DFT results

Calculations on Hf4TiPd [P4/mmm] with r2SCAN yield a 11 component of the elastic stiffness tensor in Voigt notation of 186 GPa, a 12 component of the elastic stiffness tensor in Voigt notation of 66.9 GPa, a 13 component of the elastic stiffness tensor in Voigt notation of 110 GPa, a 33 component of the elastic stiffness tensor in Voigt notation of 103 GPa, a 44 component of the elastic stiffness tensor in Voigt notation of 68.3 GPa and a 66 component of the elastic stiffness tensor in Voigt notation of 43.7 GPa. Calculations on C4H12N2O10P2V2 [P21/c] with r2SCAN+U+rVV10 yield a 46 component of the elastic stiffness tensor in Voigt notation of -0.9 GPa. With r2SCAN, we obtain for ZrCu3Zn9 [C2/m, monoclinic] a 44 component of the elastic stiffness tensor in Voigt notation of 94.7 GPa, a 55 component of the elastic stiffness tensor in Voigt notation of 58.6 GPa, a 66 component of the elastic stiffness tensor in Voigt notation of 58.9 GPa, a 15 component of the elastic stiffness tensor in Voigt notation of 1.7 GPa, a 25 component of the elastic stiffness tensor in Voigt notation of -1.3 GPa and a 35 component of the elastic stiffness tensor in Voigt notation of -0.4 GPa. Calculations on Mg3Ag4Ga4 [C2/m, monoclinic] with r2SCAN yield a 44 component of the elastic stiffness tensor in Voigt notation of 16.3 GPa, a 55 component of the elastic stiffness tensor in Voigt notation of 13.1 GPa, a 66 component of the elastic stiffness tensor in Voigt notation of 37.9 GPa, a 15 component of the elastic stiffness tensor in Voigt notation of 7.8 GPa, a 25 component of the elastic stiffness tensor in Voigt notation of 2.7 GPa and a 35 component of the elastic stiffness tensor in Voigt notation of -4.5 GPa. Calculations on C8H10Br2Cl4N6O2Pd [P-1, triclinic] with r2SCAN+rVV10 yield a 24 component of the elastic stiffness tensor in Voigt notation of -4.0 GPa, a 25 component of the elastic stiffness tensor in Voigt notation of 0.7 GPa, a 26 component of the elastic stiffness tensor in Voigt notation of 12.9 GPa, a 34 component of the elastic stiffness tensor in Voigt notation of -7.0 GPa, a 35 component of the elastic stiffness tensor in Voigt notation of 2.9 GPa and a 36 component of the elastic stiffness tensor in Voigt notation of -0.3 GPa. Calculations on Y3ZnAl [Cmcm, orthorhombic] with r2SCAN yield a 44 component of the elastic stiffness tensor in Voigt notation of 56.8 GPa, a 55 component of the elastic stiffness tensor in Voigt notation of 29.1 GPa and a 66 component of the elastic stiffness tensor in Voigt notation of 56.9 GPa. With r2SCAN, we obtain for Ti4VCo3 [Pmmm, orthorhombic] a 44 component of the elastic stiffness tensor in Voigt notation of 73.6 GPa, a 55 component of the elastic stiffness tensor in Voigt notation of 77.7 GPa and a 66 component of the elastic stiffness tensor in Voigt notation of 80.5 GPa. With r2SCAN, we obtain for GaAl2CrS6 [C2/c, monoclinic] a 46 component of the elastic stiffness tensor in Voigt notation of 12.7 GPa. With r2SCAN+U, we obtain for CoMn3(PO4)4 [Pm, monoclinic] a 11 component of the elastic stiffness tensor in Voigt notation of 117 GPa, a 12 component of the elastic stiffness tensor in Voigt notation of -4.8 GPa, a 13 component of the elastic stiffness tensor in Voigt notation of 46.2 GPa, a 22 component of the elastic stiffness tensor in Voigt notation of 158 GPa, a 23 component of the elastic stiffness tensor in Voigt notation of -4.5 GPa and a 33 component of the elastic stiffness tensor in Voigt notation of 143 GPa. With r2SCAN+U, we obtain for FeTaO4 [C2/m] a 46 component of the elastic stiffness tensor in Voigt notation of -0.8 GPa. With r2SCAN+U, we obtain for SrLaNiO4 [I4mm, tetragonal] a 11 component of the elastic stiffness tensor in Voigt notation of 261 GPa, a 12 component of the elastic stiffness tensor in Voigt notation of 62.6 GPa, a 13 component of the elastic stiffness tensor in Voigt notation of 107 GPa, a 33 component of the elastic stiffness tensor in Voigt notation of 248 GPa, a 44 component of the elastic stiffness tensor in Voigt notation of 77.0 GPa and a 66 component of the elastic stiffness tensor in Voigt notation of 71.0 GPa. With r2SCAN+rVV10, we obtain for BiScSe2 [R-3m, rhombohedral] a 11 component of the elastic stiffness tensor in Voigt notation of 82.9 GPa, a 12 component of the elastic stiffness tensor in Voigt notation of 34.3 GPa, a 13 component of the elastic stiffness tensor in Voigt notation of 28.8 GPa, a 33 component of the elastic stiffness tensor in Voigt notation of 202 GPa, a 44 component of the elastic stiffness tensor in Voigt notation of 5.7 GPa and a 14 component of the elastic stiffness tensor in Voigt notation of 1.3 GPa. With r2SCAN, we obtain for Mg3Pd4Ga4 [Immm, orthorhombic] a 44 component of the elastic stiffness tensor in Voigt notation of 28.2 GPa, a 55 component of the elastic stiffness tensor in Voigt notation of 36.4 GPa and a 66 component of the elastic stiffness tensor in Voigt notation of 43.5 GPa. Calculations on C8H8BiCl3N4 [P-1, triclinic] with r2SCAN+rVV10 yield a 24 component of the elastic stiffness tensor in Voigt notation of -5.4 GPa, a 25 component of the elastic stiffness tensor in Voigt notation of -0.7 GPa, a 26 component of the elastic stiffness tensor in Voigt notation of 4.2 GPa, a 34 component of the elastic stiffness tensor in Voigt notation of 1.7 GPa, a 35 component of the elastic stiffness tensor in Voigt notation of -4.5 GPa and a 36 component of the elastic stiffness tensor in Voigt notation of 1.2 GPa. With r2SCAN+rVV10, we obtain for BaBAsS4 [Pnma] a 44 component of the elastic stiffness tensor in Voigt notation of 9.5 GPa, a 55 component of the elastic stiffness tensor in Voigt notation of 12.0 GPa and a 66 component of the elastic stiffness tensor in Voigt notation of 4.8 GPa. With r2SCAN+U, we obtain for Ni6OF11 [Amm2, orthorhombic] a 11 component of the elastic stiffness tensor in Voigt notation of 221 GPa, a 12 component of the elastic stiffness tensor in Voigt notation of 93.3 GPa, a 13 component of the elastic stiffness tensor in Voigt notation of 89.6 GPa, a 22 component of the elastic stiffness tensor in Voigt notation of 234 GPa, a 23 component of the elastic stiffness tensor in Voigt notation of 29.2 GPa and a 33 component of the elastic stiffness tensor in Voigt notation of 238 GPa. Calculations on GdAu3Al7 [R-3c, rhombohedral] with r2SCAN yield a 11 component of the elastic stiffness tensor in Voigt notation of 185 GPa, a 12 component of the elastic stiffness tensor in Voigt notation of 74.9 GPa, a 13 component of the elastic stiffness tensor in Voigt notation of 62.9 GPa, a 33 component of the elastic stiffness tensor in Voigt notation of 246 GPa, a 44 component of the elastic stiffness tensor in Voigt notation of 83.2 GPa and a 14 component of the elastic stiffness tensor in Voigt notation of -2.2 GPa. With r2SCAN, we obtain for ZrMn6Sn6 [P6/mmm, hexagonal] a 11 component of the elastic stiffness tensor in Voigt notation of 138 GPa, a 12 component of the elastic stiffness tensor in Voigt notation of 31.9 GPa, a 13 component of the elastic stiffness tensor in Voigt notation of 31.4 GPa, a 33 component of the elastic stiffness tensor in Voigt notation of 165 GPa and a 44 component of the elastic stiffness tensor in Voigt notation of 50.5 GPa. Calculations on BaMg3Ge2 [C2/m, monoclinic] with r2SCAN yield a 11 component of the elastic stiffness tensor in Voigt notation of 89.3 GPa, a 12 component of the elastic stiffness tensor in Voigt notation of 22.8 GPa, a 13 component of the elastic stiffness tensor in Voigt notation of 20.6 GPa, a 22 component of the elastic stiffness tensor in Voigt notation of 91.9 GPa, a 23 component of the elastic stiffness tensor in Voigt notation of 29.3 GPa and a 33 component of the elastic stiffness tensor in Voigt notation of 79.6 GPa. Calculations on ScTa6C3S6 [C2/m, monoclinic] with r2SCAN yield a 46 component of the elastic stiffness tensor in Voigt notation of -2.5 GPa. Calculations on Ta5Nb4Rh2 [C2/m] with r2SCAN yield a 44 component of the elastic stiffness tensor in Voigt notation of 64.8 GPa, a 55 component of the elastic stiffness tensor in Voigt notation of 74.0 GPa, a 66 component of the elastic stiffness tensor in Voigt notation of 61.7 GPa, a 15 component of the elastic stiffness tensor in Voigt notation of -2.9 GPa, a 25 component of the elastic stiffness tensor in Voigt notation of -6.8 GPa and a 35 component of the elastic stiffness tensor in Voigt notation of 1.2 GPa. With r2SCAN, we obtain for Sr2Pd6AlP [R-3m, rhombohedral] a 11 component of the elastic stiffness tensor in Voigt notation of 142 GPa, a 12 component of the elastic stiffness tensor in Voigt notation of 68.6 GPa, a 13 component of the elastic stiffness tensor in Voigt notation of 81.0 GPa, a 33 component of the elastic stiffness tensor in Voigt notation of 108 GPa, a 44 component of the elastic stiffness tensor in Voigt notation of 22.5 GPa and a 14 component of the elastic stiffness tensor in Voigt notation of -11.0 GPa. Calculations on Au2SeBr3 [P-1, triclinic] with r2SCAN+rVV10 yield a 24 component of the elastic stiffness tensor in Voigt notation of 0.1 GPa, a 25 component of the elastic stiffness tensor in Voigt notation of -2.7 GPa, a 26 component of the elastic stiffness tensor in Voigt notation of -2.2 GPa, a 34 component of the elastic stiffness tensor in Voigt notation of 7.7 GPa, a 35 component of the elastic stiffness tensor in Voigt notation of -4.7 GPa and a 36 component of the elastic stiffness tensor in Voigt notation of -3.5 GPa. Calculations on Ba2MgIn2Sb4 [C2/m, monoclinic] with r2SCAN+rVV10 yield a 11 component of the elastic stiffness tensor in Voigt notation of 54.5 GPa, a 12 component of the elastic stiffness tensor in Voigt notation of 30.4 GPa, a 13 component of the elastic stiffness tensor in Voigt notation of 20.2 GPa, a 22 component of the elastic stiffness tensor in Voigt notation of 62.5 GPa, a 23 component of the elastic stiffness tensor in Voigt notation of 34.6 GPa and a 33 component of the elastic stiffness tensor in Voigt notation of 52.4 GPa. Calculations on Pd2Au3In2 [C2/m, monoclinic] with r2SCAN yield a 46 component of the elastic stiffness tensor in Voigt notation of 2.8 GPa. Calculations on Ag5Al2 [C2/c, monoclinic] with r2SCAN yield a 44 component of the elastic stiffness tensor in Voigt notation of 28.6 GPa, a 55 component of the elastic stiffness tensor in Voigt notation of 43.0 GPa, a 66 component of the elastic stiffness tensor in Voigt notation of 30.7 GPa, a 15 component of the elastic stiffness tensor in Voigt notation of 7.8 GPa, a 25 component of the elastic stiffness tensor in Voigt notation of -8.0 GPa and a 35 component of the elastic stiffness tensor in Voigt notation of 9.5 GPa. With r2SCAN+rVV10, we obtain for C6H16F2N4O2 [P1] a 45 component of the elastic stiffness tensor in Voigt notation of -3.8 GPa, a 46 component of the elastic stiffness tensor in Voigt notation of 0.7 GPa and a 56 component of the elastic stiffness tensor in Voigt notation of -0.3 GPa. Calculations on CdZn3O4 [P3m1, trigonal] with r2SCAN yield a 11 component of the elastic stiffness tensor in Voigt notation of 175 GPa, a 12 component of the elastic stiffness tensor in Voigt notation of 109 GPa, a 13 component of the elastic stiffness tensor in Voigt notation of 106 GPa, a 33 component of the elastic stiffness tensor in Voigt notation of 220 GPa, a 44 component of the elastic stiffness tensor in Voigt notation of 22.7 GPa and a 14 component of the elastic stiffness tensor in Voigt notation of -1.5 GPa. With r2SCAN+rVV10, we obtain for AgSn2SeS3 [R-3m] a 11 component of the elastic stiffness tensor in Voigt notation of 92.6 GPa, a 12 component of the elastic stiffness tensor in Voigt notation of 58.7 GPa, a 13 component of the elastic stiffness tensor in Voigt notation of 38.4 GPa, a 44 component of the elastic stiffness tensor in Voigt notation of 9.6 GPa and a 14 component of the elastic stiffness tensor in Voigt notation of 7.8 GPa. Calculations on V2RuSi [Ama2, orthorhombic] with r2SCAN yield a 11 component of the elastic stiffness tensor in Voigt notation of 429 GPa, a 12 component of the elastic stiffness tensor in Voigt notation of 156 GPa, a 13 component of the elastic stiffness tensor in Voigt notation of 141 GPa, a 22 component of the elastic stiffness tensor in Voigt notation of 406 GPa, a 23 component of the elastic stiffness tensor in Voigt notation of 179 GPa and a 33 component of the elastic stiffness tensor in Voigt notation of 427 GPa. Calculations on Ba3Pd2In4 [C2/m] with r2SCAN yield a 44 component of the elastic stiffness tensor in Voigt notation of 20.4 GPa, a 55 component of the elastic stiffness tensor in Voigt notation of 2.6 GPa, a 66 component of the elastic stiffness tensor in Voigt notation of 15.0 GPa, a 15 component of the elastic stiffness tensor in Voigt notation of -5.3 GPa, a 25 component of the elastic stiffness tensor in Voigt notation of 8.2 GPa and a 35 component of the elastic stiffness tensor in Voigt notation of -2.1 GPa. Calculations on Y2Si2O7 [P21/m] with r2SCAN yield a 11 component of the elastic stiffness tensor in Voigt notation of 172 GPa, a 12 component of the elastic stiffness tensor in Voigt notation of 106 GPa, a 13 component of the elastic stiffness tensor in Voigt notation of 64.9 GPa, a 22 component of the elastic stiffness tensor in Voigt notation of 211 GPa, a 23 component of the elastic stiffness tensor in Voigt notation of 65.6 GPa and a 33 component of the elastic stiffness tensor in Voigt notation of 198 GPa.